Simulation summary

r2SCAN0 gives rock-salt NaCl in Fm-3m a total spin moment of 0.00 μB/formula unit. optB86b-vdW gives CrNi3 in Pmmm a total magnetic moment per formula unit of 0.30 μB. r2SCAN meta-GGA predicts that CoPd2Te2 in C2 has a magnetic moment of 0.00 μB per formula unit. r2SCAN+rVV10 gives Na₃KCl₄ in Pm-3m, cubic a total spin moment of 0.00 μB per formula unit.